Computed values

ordered SnZr0.5Ti0.5O3 [Amm2] by MACE-MPA-0 (machine-learned potential) → volume of the unit cell 304.3 Å³, number of atoms in the cell 20, volume per atom 15.22 Å³
PbSi3C3Sn [Cm] by PET-OMat-S (machine-learned potential) → unit cell volume (16 atoms) 258.4 Å³, volume per atom 16.15 Å³
W2C [P-31m] by DFT (r2SCAN) → unit cell volume (9 atoms) 112.7 Å³
Ag2Hf(PO4)2 [P-3] by DFT (r2SCAN) → unit cell volume 184.1 Å³, number of atoms in the cell 13
ordered Ta0.5Nb0.5SiC2 [P-42m] by DFT (PBEsol) → volume of the unit cell 97.90 Å³, number of atoms in the cell 8
rock-salt CaO [Fm-3m] by DFT (r2SCAN) → unit cell volume 111.2 Å³, number of atoms in the cell 8
SrYF5 [P4/mmm] by DFT (PBEsol) → unit-cell volume 89.67 Å³, number of formula units Z 1, volume per atom 12.81 Å³
MoIr2Rh4Ga [P4/mmm] by PET-MAD-S 1.6 (machine-learned potential) → volume of the conventional unit cell 112.0 Å³, number of formula units Z 1
ordered In0.25Ga0.75N [P3m1] by DFT (PBEsol) → unit-cell volume 197.6 Å³, number of atoms in the cell 16
S [P3221] by r2SCAN+D3(BJ) → volume of the unit cell 214.3 Å³, number of atoms in the cell 9
V4AgAlC2 [P-6m2] by DFT (r2SCAN) → volume of the unit cell 97.36 Å³, number of formula units Z 1, volume per atom 12.17 Å³
BiMoN3 [Ama2] by DFT (PBEsol) → volume of the unit cell 306.8 Å³, number of atoms in the cell 20
Mn2Pb2SnO8 [C2] by PBE+U → cell volume V 431.9 Å³, number of atoms in the cell 26
PtPd2Ni3Si3 [Pm] by MACE-MPA-0 (machine-learned potential) → cell volume V (9 atoms) 118.0 Å³, volume per atom 13.11 Å³
CsLaSTe [R3m] by DFT (PBEsol) → conventional cell volume (hexagonal axes) 433.5 Å³, number of atoms in the cell 12
BaNi2Sb2 [I4/mmm] by DFT (PBEsol) → unit cell volume 219.4 Å³, number of atoms in the cell 10, volume per atom 21.94 Å³
LiOH [P4/nmm] by vdW-DF2 → unit-cell volume (6 atoms) 56.58 Å³
rock-salt CeO by WC → conventional cell volume 119.7 Å³, number of atoms in the cell 8
NaCu4S4 [P-3m1] by DFT (PBE) → unit-cell volume (Z = 1) 155.5 Å³
HfSnS2 [R-3m] by DFT (r2SCAN) → unit cell volume (hexagonal axes, 12 atoms) 285.5 Å³
SnPtS4 [P2/m] by rev-vdW-DF2 → unit cell volume (Z = 1) 124.0 Å³
Na2Mg3Te4 [P-43m] by DFT-LDA → unit cell volume 287.9 Å³, number of atoms in the cell 9
ThMo6Se3S5 [R3] by r2SCAN+rVV10 → conventional cell volume (hexagonal axes) 857.7 Å³, number of formula units Z 3
AlAsS4 [P222] by r2SCAN+rVV10 → volume of the unit cell (12 atoms) 307.4 Å³
Rb2HgPdF6 [P4/mbm] by DFT (r2SCAN) → unit cell volume 339.2 Å³, number of atoms in the cell 20, volume per atom 16.96 Å³
ordered Sc0.5In0.25Al0.25N [R3m] by PET-MAD-S 1.6 (machine-learned potential) → unit cell volume (hexagonal axes) 260.0 Å³, number of atoms in the cell 24
Sc2PdAg [Fm-3m] by PET-OMat-S (machine-learned potential) → volume of the unit cell 307.3 Å³, number of atoms in the cell 16
HgMgC4N4S4 [I-4] by r2SCAN+SOC → unit cell volume 571.7 Å³, number of formula units Z 2
La2RhFeSi4 [Pm] by DFT (r2SCAN) → volume of the conventional unit cell 148.0 Å³, number of atoms in the cell 8
monoclinic LiMnO2 [C2/m] by r2SCAN+U → volume of the unit cell (8 atoms) 73.84 Å³, volume per atom 9.230 Å³
LuScAsTe [R3m] by HISS → cell volume V (hexagonal axes, 12 atoms) 287.4 Å³, volume per atom 23.95 Å³
Cs2HgTe2 [Pbam] by DFT (PBE) → volume of the conventional unit cell 515.4 Å³, number of atoms in the cell 10